Calculated properties

Crystal	Space group	Theory	Hole mass (normal to the ab plane) [m_e]	Hole mass (along b) [m_e]	Hole mass (along a) [m_e]
Sr2CaUS6	P21/c	r²SCAN+rVV10	1.4	7.0	7.5